Simulation summary

According to hybrid DFT (HSE06), BaHfP₂O₈ (P-3) has a theoretical direct band gap of 6.99 eV, a theoretical energy gap including spin-orbit interaction of 6.89 eV and a theoretical direct gap Eg,dir with spin-orbit coupling included of 6.92 eV.